{"formula": "Ba2Nb3WO12", "sg": "R-3m", "xc": "r2SCAN+U", "Nb quadrupolar coupling magnitude [MHz]": 36.3, "frequency of the uppermost Nb NQR line [MHz]": 6.05, "electric field gradient V_zz at W [×10²¹ V/m²]": -21.8, "W quadrupolar asymmetry parameter η_Q": 0.00}
{"formula": "ordered Sc0.25Al0.75N", "sg": "Amm2", "case": "at 20 gigapascals", "xc": "ωB97X", "theoretical band gap [eV]": 9.2}
{"formula": "Zr3Ti2Sb3", "sg": "P63/mcm", "xc": "r²SCAN", "Ti-projected spin moment magnitude from a calculation with spin-orbit coupling [μB]": 0.45}
{"formula": "ScHf2Ni9", "sg": "R-3m", "xc": "r²SCAN", "ω_p [eV]": 2.69, "Fermi velocity v_F (rms) [×10⁵ m/s]": 2.02, "λ × ρ_0 [×10⁻¹⁶ Ω m²]": 16.2, "minimum unscreened plasma frequency [eV]": 2.45, "plasma frequency along the direction where it is highest [eV]": 2.80, "product of bulk resistivity and mean free path (ρ_0λ) along the optimal axis [×10⁻¹⁶ Ω m²]": 15.1}
{"formula": "BiInSe3", "sg": "R3m", "case": "mobile electrons", "xc": "HSE06 with spin–orbit coupling", "thermopower at 600 K for a doping level of 1e+18 cm⁻³ [μV K⁻¹]": -421, "thermopower at 600 K for a doping level of 1e+19 cm⁻³ [μV K⁻¹]": -233, "thermopower at 600 K for a doping level of 1e+20 cm⁻³ [μV K⁻¹]": -104}
{"formula": "Y6Ag2N", "sg": "P21/c", "xc": "r²SCAN", "ω_p [eV]": 1.76, "Fermi velocity v_F (rms) [×10⁵ m/s]": 2.02, "λ × ρ_0 [×10⁻¹⁶ Ω m²]": 34.2, "minimum unscreened plasma frequency [eV]": 1.42, "plasma frequency along the direction where it is highest [eV]": 1.95, "product of bulk resistivity and mean free path (ρ_0λ) along the optimal axis [×10⁻¹⁶ Ω m²]": 26.7}
{"formula": "HfTi2Ni2Si3", "sg": "Pm", "case": "neutral antisite nickel on the titanium sublattice (NiTi) (9-fold site), periodic cell with 32 atoms", "xc": "r²SCAN", "mean outward displacement of first-shell atoms from the defect site [angstrom]": -0.037, "largest atomic shift in the host crystal [angstrom]": 0.196}
{"formula": "silver tetrafluoroaurate (AgAuF4)", "sg": "I4/mcm", "case": "antisite gold on the silver sublattice (AuAg), growth conditions most conducive to defect formation", "xc": "r2SCAN with HSE06 band edges", "remark": "further charges may be stable", "energy of formation for net charge 0 with the electron chemical potential at the VBM [eV]": 0.47}
{"formula": "K3PmY2S6", "sg": "C2/m", "xc": "r2SCAN+rVV10", "energy separation ΔE to the next valence band [eV]": 0.00}
{"formula": "Cu10InSn", "sg": "C2/m", "xc": "r²SCAN", "smallest first-neighbour distance of tin [angstrom]": 2.649, "d_max from Sn to its first coordination shell [angstrom]": 2.730}
{"formula": "Sr3O(OH)4", "sg": "P-3m1", "xc": "r2SCAN+rVV10", "effective mass of conduction electrons within the a–b plane [m₀]": 0.47, "effective electron mass in the c direction [m₀]": 0.52}
{"formula": "CuMg2AlSe4", "sg": "I-42m", "case": "beryllium dopant on an aluminum site (BeAl)", "xc": "HSE06", "charge-state transition level (−1/0) referenced to the VBM [eV]": 0.45, "charge-state transition level (−1/0) under the CBM [eV]": 2.27}